Calculations on Mg3NiRh2Zn3 [P-62m, no. 189] with r2SCAN meta-GGA yield an energy width ΔE of the hyperbolic window of 0.00 eV and an average imaginary part of the interband relative permittivity (800–2500 nm) of 40. Calculations on Pm-3m CsCl(110) on P42/mmc PtS(101) with r²SCAN+rVV10 yield a W_sep of 0.471 J/m2, a minimum distance across the interface d_min of 2.56 Å and an interface dipole potential of -1.84 eV.